{"formula": "alpha-NaVO3", "sg": "C2/c", "xc": "DFT (r2SCAN)", "vib. free energy (50 K) [meV/atom]": 69, "vib. free energy (100 K) [meV/atom]": 67, "vib. free energy (200 K) [meV/atom]": 56, "vib. free energy (298 K) [meV/atom]": 37, "vib. free energy (600 K) [meV/atom]": -57, "vib. free energy (1000 K) [meV/atom]": -236}
{"formula": "TaTe4", "sg": "P4/ncc", "xc": "r²SCAN+rVV10", "vib. free energy (50 K) [meV/atom]": 20, "vib. free energy (100 K) [meV/atom]": 14, "vib. free energy (200 K) [meV/atom]": -12, "vib. free energy (298 K) [meV/atom]": -50, "vib. free energy (600 K) [meV/atom]": -211, "vib. free energy (1000 K) [meV/atom]": -485}
{"formula": "VRh", "sg": "Cmmm", "xc": "DFT (r2SCAN)", "vib. free energy (50 K) [meV/atom]": 36, "vib. free energy (100 K) [meV/atom]": 34, "vib. free energy (200 K) [meV/atom]": 19, "vib. free energy (298 K) [meV/atom]": -6, "vib. free energy (600 K) [meV/atom]": -125, "vib. free energy (1000 K) [meV/atom]": -342}
{"formula": "Cs2Co3S4", "sg": "Ibam", "xc": "DFT (r2SCAN)", "vib. free energy (50 K) [meV/atom]": 31, "vib. free energy (100 K) [meV/atom]": 26, "vib. free energy (200 K) [meV/atom]": 5, "vib. free energy (298 K) [meV/atom]": -27, "vib. free energy (600 K) [meV/atom]": -167, "vib. free energy (1000 K) [meV/atom]": -412}
{"formula": "Ag6GeF12", "sg": "R-3", "xc": "DFT (r2SCAN)", "vib. free energy (50 K) [meV/atom]": 37, "vib. free energy (100 K) [meV/atom]": 32, "vib. free energy (200 K) [meV/atom]": 11, "vib. free energy (298 K) [meV/atom]": -20, "vib. free energy (600 K) [meV/atom]": -156, "vib. free energy (1000 K) [meV/atom]": -395}
{"formula": "CaZnSn", "sg": "P6_3mc", "xc": "DFT (r2SCAN)", "vib. free energy (50 K) [meV/atom]": 25, "vib. free energy (100 K) [meV/atom]": 20, "vib. free energy (200 K) [meV/atom]": -3, "vib. free energy (298 K) [meV/atom]": -37, "vib. free energy (600 K) [meV/atom]": -185, "vib. free energy (1000 K) [meV/atom]": -442}
{"formula": "LuWO4", "sg": "P2/c", "xc": "r²SCAN+U", "vib. free energy (50 K) [meV/atom]": 66, "vib. free energy (100 K) [meV/atom]": 65, "vib. free energy (200 K) [meV/atom]": 55, "vib. free energy (298 K) [meV/atom]": 37, "vib. free energy (600 K) [meV/atom]": -52, "vib. free energy (1000 K) [meV/atom]": -226}
{"formula": "CaTe2O5", "sg": "P2_1/c", "xc": "DFT (r2SCAN)", "vib. free energy (50 K) [meV/atom]": 61, "vib. free energy (100 K) [meV/atom]": 58, "vib. free energy (200 K) [meV/atom]": 46, "vib. free energy (298 K) [meV/atom]": 25, "vib. free energy (600 K) [meV/atom]": -74, "vib. free energy (1000 K) [meV/atom]": -262}
{"formula": "K2S2O7", "sg": "C2/c", "xc": "DFT (r2SCAN)", "vib. free energy (50 K) [meV/atom]": 86, "vib. free energy (100 K) [meV/atom]": 83, "vib. free energy (200 K) [meV/atom]": 70, "vib. free energy (298 K) [meV/atom]": 50, "vib. free energy (600 K) [meV/atom]": -43, "vib. free energy (1000 K) [meV/atom]": -217}
{"formula": "Nd3Si2O8Cl", "sg": "C2/c", "xc": "DFT (r2SCAN)", "vib. free energy (50 K) [meV/atom]": 73, "vib. free energy (100 K) [meV/atom]": 72, "vib. free energy (200 K) [meV/atom]": 61, "vib. free energy (298 K) [meV/atom]": 44, "vib. free energy (600 K) [meV/atom]": -45, "vib. free energy (1000 K) [meV/atom]": -215}
{"formula": "Sr3Ga2As4", "sg": "C2/c", "xc": "r²SCAN+rVV10", "vib. free energy (50 K) [meV/atom]": 25, "vib. free energy (100 K) [meV/atom]": 20, "vib. free energy (200 K) [meV/atom]": -3, "vib. free energy (298 K) [meV/atom]": -38, "vib. free energy (600 K) [meV/atom]": -187, "vib. free energy (1000 K) [meV/atom]": -445}
{"formula": "Ba2AlNbO6", "sg": "Fm-3m", "xc": "DFT (r2SCAN)", "vib. free energy (50 K) [meV/atom]": 62, "vib. free energy (100 K) [meV/atom]": 61, "vib. free energy (200 K) [meV/atom]": 52, "vib. free energy (298 K) [meV/atom]": 35, "vib. free energy (600 K) [meV/atom]": -53, "vib. free energy (1000 K) [meV/atom]": -225}
{"formula": "AgNiInF6", "sg": "P-31c", "xc": "r²SCAN+U", "vib. free energy (50 K) [meV/atom]": 45, "vib. free energy (100 K) [meV/atom]": 42, "vib. free energy (200 K) [meV/atom]": 26, "vib. free energy (298 K) [meV/atom]": 2, "vib. free energy (600 K) [meV/atom]": -114, "vib. free energy (1000 K) [meV/atom]": -326}
{"formula": "Ho3CuGeS7", "sg": "P63", "xc": "DFT (r2SCAN)", "vib. free energy (50 K) [meV/atom]": 37, "vib. free energy (100 K) [meV/atom]": 34, "vib. free energy (200 K) [meV/atom]": 17, "vib. free energy (298 K) [meV/atom]": -11, "vib. free energy (600 K) [meV/atom]": -136, "vib. free energy (1000 K) [meV/atom]": -361}
{"formula": "α-UO2(OH)2", "xc": "r²SCAN+rVV10", "vib. free energy (50 K) [meV/atom]": 136, "vib. free energy (100 K) [meV/atom]": 135, "vib. free energy (200 K) [meV/atom]": 127, "vib. free energy (298 K) [meV/atom]": 112, "vib. free energy (600 K) [meV/atom]": 39, "vib. free energy (1000 K) [meV/atom]": -105}
{"formula": "CoCr2SeS3", "sg": "Imm2", "xc": "DFT (r2SCAN)", "vib. free energy (50 K) [meV/atom]": 43, "vib. free energy (100 K) [meV/atom]": 41, "vib. free energy (200 K) [meV/atom]": 29, "vib. free energy (298 K) [meV/atom]": 7, "vib. free energy (600 K) [meV/atom]": -101, "vib. free energy (1000 K) [meV/atom]": -303}
{"formula": "SnVS3", "sg": "Pnma", "xc": "r²SCAN+rVV10", "vib. free energy (50 K) [meV/atom]": 36, "vib. free energy (100 K) [meV/atom]": 32, "vib. free energy (200 K) [meV/atom]": 14, "vib. free energy (298 K) [meV/atom]": -14, "vib. free energy (600 K) [meV/atom]": -143, "vib. free energy (1000 K) [meV/atom]": -372}
{"formula": "Ba2MnSi2O7", "sg": "P-421m", "xc": "r²SCAN+U", "vib. free energy (50 K) [meV/atom]": 74, "vib. free energy (100 K) [meV/atom]": 72, "vib. free energy (200 K) [meV/atom]": 60, "vib. free energy (298 K) [meV/atom]": 42, "vib. free energy (600 K) [meV/atom]": -49, "vib. free energy (1000 K) [meV/atom]": -223}
{"formula": "Mg5MnSb4", "sg": "P3m1", "xc": "r²SCAN+rVV10", "vib. free energy (50 K) [meV/atom]": 27, "vib. free energy (100 K) [meV/atom]": 22, "vib. free energy (298 K) [meV/atom]": -35, "vib. free energy (600 K) [meV/atom]": -181, "vib. free energy (1000 K) [meV/atom]": -435}
{"formula": "FeB2", "sg": "Pnma", "xc": "DFT (r2SCAN)", "vib. free energy (50 K) [meV/atom]": 93, "vib. free energy (100 K) [meV/atom]": 93, "vib. free energy (200 K) [meV/atom]": 90, "vib. free energy (298 K) [meV/atom]": 82, "vib. free energy (600 K) [meV/atom]": 28, "vib. free energy (1000 K) [meV/atom]": -97}